DFT results

tetragonal rutile tin dioxide, at a pressure of 8 GPa by GW (G0W0@PBE) -> calculated band-gap energy 2.79 eV; vs lab value: SnO2 (P42/mnm) at ambient pressure: band gap 3.6 eV (bulk)